| formula | symmetry | functional | result |
|---|---|---|---|
| MnRh5In4 | P4/mmm, #123 | DFT-r2SCAN | elastic stiffness constant C11 240 GPa; elastic stiffness constant C12 140 GPa; elastic stiffness constant C13 139 GPa; elastic stiffness constant C33 241 GPa; elastic stiffness constant C44 93.2 GPa; elastic stiffness constant C66 95.0 GPa |
| BaThTe4 | C2/m, #12 | r2SCAN+rVV10 | elastic stiffness constant C46 -0.5 GPa |
| NaZrS2 | R-3m, #166 | DFT-r2SCAN | elastic stiffness constant C11 139 GPa; elastic stiffness constant C12 37.2 GPa; elastic stiffness constant C13 35.4 GPa; elastic stiffness constant C33 99.2 GPa; elastic stiffness constant C44 39.8 GPa; elastic stiffness constant C14 15.4 GPa |
| CuMg2V2O8 | P21/c, #14 | DFT-r2SCAN | elastic stiffness constant C44 66.6 GPa; elastic stiffness constant C55 51.8 GPa; elastic stiffness constant C66 57.2 GPa; elastic stiffness constant C15 8.5 GPa; elastic stiffness constant C25 11.1 GPa; elastic stiffness constant C35 20.1 GPa |
| Y2Rh6BC | Fm-3m, #225 | DFT-r2SCAN | elastic stiffness constant C11 352 GPa; elastic stiffness constant C12 130 GPa; elastic stiffness constant C44 68.3 GPa |
| C2H8CdCl2N4S2 | Pmn21, #31 | r2SCAN+rVV10 | elastic stiffness constant C11 49.9 GPa; elastic stiffness constant C12 16.9 GPa; elastic stiffness constant C13 11.9 GPa; elastic stiffness constant C22 48.9 GPa; elastic stiffness constant C23 5.6 GPa; elastic stiffness constant C33 21.8 GPa |
| SrZrPt2 | P4/mmm | DFT-r2SCAN | elastic stiffness constant C11 157 GPa; elastic stiffness constant C12 80.6 GPa; elastic stiffness constant C13 57.7 GPa; elastic stiffness constant C33 160 GPa; elastic stiffness constant C44 29.9 GPa; elastic stiffness constant C66 44.7 GPa |
| ZrRh6Si4 | P-6m2, #187 | DFT-r2SCAN | elastic stiffness constant C11 358 GPa; elastic stiffness constant C12 152 GPa; elastic stiffness constant C13 193 GPa; elastic stiffness constant C33 329 GPa; elastic stiffness constant C44 110 GPa |
| Ti(SO4)2 | R3 | DFT-r2SCAN | elastic stiffness constant C11 74.3 GPa; elastic stiffness constant C12 20.9 GPa; elastic stiffness constant C13 40.5 GPa; elastic stiffness constant C33 74.9 GPa; elastic stiffness constant C44 36.0 GPa; elastic stiffness constant C14 -7.6 GPa |
| Ti4C3N | Pm-3m, #221 | DFT-r2SCAN | elastic stiffness constant C11 557 GPa; elastic stiffness constant C12 133 GPa; elastic stiffness constant C44 209 GPa |
| Ba2MgGe2O7 | P-421m, #113 | DFT-r2SCAN | elastic stiffness constant C11 130 GPa; elastic stiffness constant C12 59.8 GPa; elastic stiffness constant C13 56.1 GPa; elastic stiffness constant C33 124 GPa; elastic stiffness constant C44 35.4 GPa; elastic stiffness constant C66 43.2 GPa |
| AuAlS2 | Ibam | r2SCAN+rVV10 | elastic stiffness constant C44 12.1 GPa; elastic stiffness constant C55 22.4 GPa; elastic stiffness constant C66 15.2 GPa |
| Ti6Co7Ga16 | I4/mmm, #139 | DFT-r2SCAN | elastic stiffness constant C11 241 GPa; elastic stiffness constant C33 219 GPa; elastic stiffness constant C44 99.2 GPa; elastic stiffness constant C66 30.0 GPa |
| RhPt3 | I4/mmm, #139 | DFT-r2SCAN | elastic stiffness constant C11 339 GPa; elastic stiffness constant C12 215 GPa; elastic stiffness constant C13 210 GPa; elastic stiffness constant C33 330 GPa; elastic stiffness constant C44 115 GPa; elastic stiffness constant C66 118 GPa |
| RuRhGaSi | F-43m | DFT-r2SCAN | elastic stiffness constant C11 410 GPa; elastic stiffness constant C12 157 GPa; elastic stiffness constant C44 61.5 GPa |
| Bi | Cmmm | r2SCAN+rVV10 | elastic stiffness constant C44 5.2 GPa; elastic stiffness constant C55 9.7 GPa; elastic stiffness constant C66 60.0 GPa |
| Ti3Si | Pmmn, #59 | DFT-r2SCAN | elastic stiffness constant C11 267 GPa; elastic stiffness constant C12 70.7 GPa; elastic stiffness constant C13 99.5 GPa; elastic stiffness constant C22 271 GPa; elastic stiffness constant C23 87.6 GPa; elastic stiffness constant C33 234 GPa |
| CuMnFeTe4 | P4122 | DFT-r2SCAN | elastic stiffness constant C11 82.1 GPa; elastic stiffness constant C12 41.5 GPa; elastic stiffness constant C13 45.1 GPa; elastic stiffness constant C33 78.4 GPa; elastic stiffness constant C44 20.4 GPa; elastic stiffness constant C66 16.2 GPa |
| SrAu6Si | R-3m | DFT-r2SCAN | elastic stiffness constant C11 151 GPa; elastic stiffness constant C12 87.2 GPa; elastic stiffness constant C13 75.4 GPa; elastic stiffness constant C33 112 GPa; elastic stiffness constant C44 0.5 GPa; elastic stiffness constant C14 -1.9 GPa |
| CaPtZnAl2 | I4mm, #107 | DFT-r2SCAN | elastic stiffness constant C11 109 GPa; elastic stiffness constant C12 58.6 GPa; elastic stiffness constant C13 70.4 GPa; elastic stiffness constant C33 133 GPa; elastic stiffness constant C44 40.4 GPa; elastic stiffness constant C66 35.3 GPa |
| SrV(BO3)2 | P-1, #2 | r2SCAN+U | elastic stiffness constant C45 -2.0 GPa; elastic stiffness constant C46 -18.3 GPa; elastic stiffness constant C56 -21.0 GPa |
| PdCu2Sn4 | R-3m, #166 | DFT-r2SCAN | elastic stiffness constant C11 124 GPa; elastic stiffness constant C12 77.1 GPa; elastic stiffness constant C13 59.2 GPa; elastic stiffness constant C33 141 GPa; elastic stiffness constant C44 37.5 GPa; elastic stiffness constant C14 -1.4 GPa |
| LaRu3B2 | P6/mmm | DFT-r2SCAN | elastic stiffness constant C11 369 GPa; elastic stiffness constant C12 168 GPa; elastic stiffness constant C13 139 GPa; elastic stiffness constant C33 370 GPa; elastic stiffness constant C44 98.3 GPa |
| ZrTi2Co | Cmcm, #63 | DFT-r2SCAN | elastic stiffness constant C44 15.6 GPa; elastic stiffness constant C55 49.9 GPa; elastic stiffness constant C66 70.4 GPa |
| Sr3AsBrCl2 | P4/mmm, #123 | r2SCAN+rVV10 | elastic stiffness constant C11 87.4 GPa; elastic stiffness constant C12 8.2 GPa; elastic stiffness constant C13 9.4 GPa; elastic stiffness constant C33 91.6 GPa; elastic stiffness constant C44 15.8 GPa; elastic stiffness constant C66 14.9 GPa |
| Y4MgPdZn2 | R-3m, #166 | DFT-r2SCAN | elastic stiffness constant C11 104 GPa; elastic stiffness constant C12 51.0 GPa; elastic stiffness constant C13 36.4 GPa; elastic stiffness constant C33 121 GPa; elastic stiffness constant C44 29.1 GPa; elastic stiffness constant C14 -6.5 GPa |
| Rb4PbO4 | P-1, #2 | DFT-r2SCAN | elastic stiffness constant C24 2.5 GPa; elastic stiffness constant C25 4.6 GPa; elastic stiffness constant C26 0.8 GPa; elastic stiffness constant C34 -3.6 GPa; elastic stiffness constant C35 1.3 GPa; elastic stiffness constant C36 1.1 GPa |
| Ag2CdSnSeS3 | Cm, #8 | r2SCAN+rVV10 | elastic stiffness constant C44 18.6 GPa; elastic stiffness constant C55 15.2 GPa; elastic stiffness constant C66 6.2 GPa; elastic stiffness constant C15 0.5 GPa; elastic stiffness constant C25 1.5 GPa; elastic stiffness constant C35 1.3 GPa |
| LuAl | Pbcm, #57 | DFT-r2SCAN | elastic stiffness constant C11 155 GPa; elastic stiffness constant C12 39.9 GPa; elastic stiffness constant C13 27.0 GPa; elastic stiffness constant C22 155 GPa; elastic stiffness constant C23 39.4 GPa; elastic stiffness constant C33 142 GPa |
| Sc6As5P | C2/m | DFT-r2SCAN | elastic stiffness constant C11 172 GPa; elastic stiffness constant C12 48.2 GPa; elastic stiffness constant C13 59.8 GPa; elastic stiffness constant C22 172 GPa; elastic stiffness constant C23 60.1 GPa; elastic stiffness constant C33 160 GPa |
| Ca11Fe2N10 | Cm | DFT-r2SCAN | elastic stiffness constant C44 27.5 GPa; elastic stiffness constant C55 16.9 GPa; elastic stiffness constant C66 31.0 GPa; elastic stiffness constant C15 -8.2 GPa; elastic stiffness constant C25 -5.5 GPa; elastic stiffness constant C35 -3.7 GPa |
| CrPd4 | I4/m, #87 | DFT-r2SCAN | elastic stiffness constant C11 239 GPa; elastic stiffness constant C12 124 GPa; elastic stiffness constant C13 150 GPa; elastic stiffness constant C33 216 GPa; elastic stiffness constant C44 86.7 GPa; elastic stiffness constant C66 63.5 GPa |